optPBE-vdW predicts that Cr₂AlGaS₆ [Cm, monoclinic] has a unit cell volume of 398.7 Å³ and a number of formula units Z of 2. r2SCAN+rVV10 gives CsTl₃Sn₄S₆ [P2₁, monoclinic] a cell volume V (28 atoms) of 816.2 Å³. PBE predicts that CuZnPS₄ [I4̄, tetragonal] has a unit-cell volume of 272.7 Å³, a number of atoms in the cell of 14 and a volume per atom of 19.48 Å³. PBE gives AuCoAs₂ [P3̄m1, trigonal] a unit-cell volume (4 atoms) of 68.68 Å³. PBEsol+D3(BJ)+U predicts that Mg3HgO4 [R-3m] has a unit cell volume (hexagonal axes, 24 atoms) of 246.4 Å³. r2SCAN gives MnIr₂ [P3̄m1, trigonal] a unit cell volume (Z = 1) of 41.67 Å³. PET-OMat-S (machine-learned potential) gives KLaSn₂O₆ [P4/mmm, tetragonal] a unit-cell volume of 138.9 Å³ and a number of formula units Z of 1. r2SCAN predicts that Rh2Al3 [I4/mmm] has a unit cell volume (10 atoms) of 137.1 Å³ and a volume per atom of 13.71 Å³.